LaCo4B4 (space group P42/n); r²SCAN; mean Bader basin volume (La): 18.1 Å³; mean Bader basin volume (Co): 10.6 Å³; mean Bader basin volume (B): 8.6 Å³
Mo3Hf2Si4 (space group P2_1/c); r²SCAN; mean Bader basin volume (Hf): 13.7 Å³; mean Bader basin volume (Mo): 15.6 Å³; mean Bader basin volume (Si): 16.0 Å³
SnAuBaTe3 (space group P2_1/m); r2SCAN+rVV10; mean Bader basin volume (Ba): 28.6 Å³; mean Bader basin volume (Au): 23.7 Å³; mean Bader basin volume (Sn): 23.3 Å³; mean Bader basin volume (Te): 41.4 Å³
AgBiSe2O8 (space group I-4); r²SCAN; mean Bader basin volume (Ag): 16.9 Å³; mean Bader basin volume (Bi): 16.8 Å³; mean Bader basin volume (Se): 7.6 Å³; mean Bader basin volume (O): 13.1 Å³